DFT results

* omeiite (OsAs₂): DFT (PBEsol) cell volume V (Z = 2) 101.2 Å³
* Mg2SnI6 [C2/m]: r2SCAN+rVV10 cell volume V (Z = 2) 662.4 Å³
* Zr₂TiFe₃ [R3̄m, No. 166]: DFT (PBEsol) cell volume V (hexagonal axes, Z = 3) 263.5 Å³
* CuGaSi₂P₄ [I4̄, No. 82]: r2SCAN meta-GGA cell volume V 293.8 Å³, number of formula units Z 2
* CoNiAs [P6̄2m, No. 189]: DFT (PBEsol) cell volume V (9 atoms) 105.2 Å³
* PdInSb [P42/mmc]: r2SCAN meta-GGA cell volume V (6 atoms) 136.5 Å³, volume per atom 22.75 Å³
* Cs2AgF4 [Cmce]: HSE06+D3 cell volume V 586.9 Å³, number of atoms in the cell 28
* FeCoPtPd [Pmmm, No. 47]: DFT (PBEsol) cell volume V (Z = 1) 52.15 Å³
* Ba₂AuAs [Fm3̄m, No. 225]: optB88-vdW cell volume V (16 atoms) 523.9 Å³, volume per atom 32.74 Å³
* Be4GeO6 [P3]: HSE06 hybrid DFT cell volume V 93.83 Å³, number of formula units Z 1
* Cs₅Cl₄I [P4/mmm, No. 123]: PET-MAD-S 1.6 (machine-learned potential) cell volume V 441.1 Å³, number of formula units Z 1, volume per atom 44.11 Å³
* LaAgOSe [P4/nmm]: r2SCAN+D4 cell volume V 158.5 Å³, number of formula units Z 2